DFT results

GGA-PBEsol run on RuPt₃ (space group P4/mmm, No. 123) finished: volume of the conventional unit cell = 58.36 Å³, number of atoms in the cell = 4
SCAN run on CsKS (space group Pnma, No. 62) finished: volume of the conventional unit cell (12 atoms) = 417.0 Å³
HSE12 run on CoPt2Cu3 (space group Cmcm) (remark: doubtful) finished: volume of the conventional unit cell (24 atoms) = 323.8 Å³
SevenNet-0+D3(BJ) (machine-learned potential) run on MgSiNSb (space group P3m1, No. 156) (remark: doubtful: it relaxed to a cell whose proportions differ from the given one's by over 8%) finished: volume of the conventional unit cell = 74.60 Å³, number of atoms in the cell = 4, volume per atom = 18.65 Å³
r²SCAN+D3 run on rhombohedral TiF₃ finished: volume of the conventional unit cell (hexagonal axes) = 316.6 Å³, number of formula units Z = 6, volume per atom = 13.19 Å³
PET-MAD-S 1.6 (machine-learned potential) run on PbZnSe₂ (space group P3m1, No. 156) finished: volume of the conventional unit cell = 121.1 Å³, number of atoms in the cell = 4, volume per atom = 30.27 Å³
r²SCAN run on Y₃Rh₂Cu (space group P-3m1, No. 164) finished: volume of the conventional unit cell (Z = 2) = 242.4 Å³, volume per atom = 20.20 Å³
Stillinger-Weber (force field) run on Cd₂Hg₃Te₅ (space group R3m, No. 160) finished: volume of the conventional unit cell (hexagonal axes) = 1014 Å³, number of atoms in the cell = 30, volume per atom = 33.81 Å³
r²SCAN+rVV10 run on Sr₂IrCoSi₂ (space group P-4m2, No. 115) finished: volume of the conventional unit cell (Z = 1) = 140.7 Å³
r²SCAN+rVV10 run on C₁₈H₁₃BrN₂O₂ (space group Pc, No. 7) finished: volume of the conventional unit cell = 715.7 Å³, number of formula units Z = 2
r²SCAN run on LiSrYS₃ (space group C2/m, No. 12) finished: volume of the conventional unit cell = 542.4 Å³, number of atoms in the cell = 24
r²SCAN run on Sr₄GeN₄ (space group C2/c, No. 15) finished: volume of the conventional unit cell = 654.8 Å³, number of atoms in the cell = 36, volume per atom = 18.19 Å³
LDA run on Np₂Pt₂Sn (space group P4/mbm, No. 127) finished: volume of the conventional unit cell (10 atoms) = 207.1 Å³, volume per atom = 20.71 Å³
r²SCAN run on Ag₂CuIn (space group P4/mmm, No. 123) finished: volume of the conventional unit cell = 67.65 Å³, number of formula units Z = 1, volume per atom = 16.91 Å³
PET-OMat-S (machine-learned potential) run on Ag4Cu3 (space group I4mm) finished: volume of the conventional unit cell = 213.3 Å³, number of formula units Z = 2, volume per atom = 15.24 Å³
BEEF-vdW run on alpha-Mg₃Bi₂ finished: volume of the conventional unit cell = 146.8 Å³, number of formula units Z = 1